With r2SCAN meta-GGA, we obtain for K$_{2}$NbH$_{6}$ (P$\bar{6}$2m, no. 189) a net magnetic moment of 0.00 μB/formula unit.
With DFT (PBE), we obtain for Li$_{12}$Zn$_{5}$Al$_{3}$ (R3m, no. 160) a net magnetic moment of 0.00 μB per formula unit.
With r2SCAN meta-GGA, we obtain for LaB2N3 (Cmc21) a magnetic moment of 0.00 μB/formula unit.
With DFT (PBE), we obtain for SrCaCu (P6$_{3}$mc, no. 186) a total spin moment per formula unit of 0.00 μB.
With r2SCAN+U, we obtain for LaAg$_{2}$CuF$_{8}$ (P$\bar{1}$, no. 2) a net magnetic moment of 0.00 μB per formula unit.
Calculations on MnCo$_{2}$Ni$_{4}$Pt (Fmm2, no. 42) with r2SCAN meta-GGA (remark: another spin order may be lower) yield a magnetic moment of 10.72 μB per formula unit.
Calculations on Cu$_{2}$CoSnSe$_{4}$ (C2, no. 5) with DFT (PBEsol) yield a magnetic moment per formula unit of 0.00 μB.
With DFT (PBE), we obtain for Rb$_{2}$NaMoF$_{6}$ (Fm$\bar{3}$m, no. 225) a net moment of 0.00 μB/formula unit.
Calculations on PtPdMn$_{2}$ (C2/m, no. 12) with WC (remark: not the ground state) yield a total magnetic moment per formula unit of 8.09 μB.
Calculations on IrLa2I (R-3m, no. 166) with DFT-LDA yield a total spin moment of 0.00 μB/formula unit.
With r2SCAN+rVV10, we obtain for Na$_{3}$Mg$_{2}$In$_{3}$ (P$\bar{6}$2m, no. 189) a magnetic moment of 0.00 μB per formula unit.
With r2SCAN meta-GGA, we obtain for EuIrGa3 (Pm-3m) a total magnetic moment of 2.26 μB per formula unit.
Calculations on MgMnB2O5 (P-1) with r2SCAN+U yield a total magnetic moment per formula unit of 0.00 μB.
With r2SCAN+rVV10, we obtain for Fe$_{8}$SbAs$_{3}$ (I4mm, no. 107) (remark: another spin order may be lower) a magnetic moment of 21.87 μB per formula unit.
With HSE06 hybrid DFT, we obtain for Mg3SbN (Pm-3m) a net magnetic moment of 0.00 μB/formula unit.
Calculations on Lu$_{8}$Bi$_{7}$NbO$_{32}$ (C2, no. 5) with r2SCANh yield a magnetic moment per formula unit of 0.00 μB.
Calculations on Ag$_{2}$CdGeTe$_{2}$Se$_{2}$ (C2, no. 5) with r2SCAN+rVV10 yield a total magnetic moment per formula unit of 0.00 μB.
Calculations on Ni$_{5}$Ta$_{3}$O$_{12}$ (Cc, no. 9) with r2SCAN+U yield a total magnetic moment of 0.00 μB per formula unit.
With DFT (PBE), we obtain for CoNiCu (P3m1, no. 156) (remark: other calculations of this phase find no net moment) a net moment of 2.17 μB/formula unit.
With r2SCAN meta-GGA, we obtain for MnGa2Se4 (I-4) (remark: other calculations of this phase find no net moment) a net magnetic moment of 5.00 μB per formula unit.
Calculations on BaSrTi2Se6 (C2) with r2SCAN meta-GGA yield a total spin moment of 0.00 μB/formula unit.
Calculations on BaVO$_{3}$ (P$\bar{3}$m1, no. 164) with r2SCAN meta-GGA yield a total magnetic moment of 0.00 μB/formula unit.
Calculations on VPd$_{12}$Cu$_{3}$ (P4/mmm, no. 123) with r2SCAN meta-GGA yield a total spin moment of 0.00 μB/formula unit.
With DFT (PBE), we obtain for Hf$_{2}$V$_{3}$In$_{4}$ (P6$_{3}$/mcm, no. 193) a total magnetic moment per formula unit of 0.00 μB.
With HSE12, we obtain for VPd$_{5}$As (P4/mmm, no. 123) (remark: doubtful: the cell isn't fully relaxed) a magnetic moment per formula unit of 2.24 μB.
With DFT (PBE), we obtain for CsSnCl$_{3}$ (R$\bar{3}$c, no. 167) a net moment of 0.00 μB/formula unit.
Calculations on PbSc$_{2}$S$_{4}$ (Pnma, no. 62) with HSEsol yield a magnetic moment of 0.00 μB per formula unit.
With PBEsol+SOC, we obtain for CaFeAs2O6 (R3) (remark: another spin order may be lower) a magnetic moment of 4.00 μB/formula unit.
With r2SCAN+rVV10, we obtain for Mo3B2S9 (P-62m) a magnetic moment per formula unit of 0.00 μB.
Calculations on MoVSeTe$_{3}$ (P3m1, no. 156) with HSEsol (remark: another spin order may be lower) yield a magnetic moment per formula unit of 1.00 μB.
With HSE06 hybrid DFT, we obtain for Sr4Bi6O13 (Amm2) a net magnetisation per formula unit of 0.00 μ_B.
With r2SCAN meta-GGA, we obtain for AcGaGe (P$\bar{6}$m2, no. 187) a net magnetisation per formula unit of 0.00 μ_B.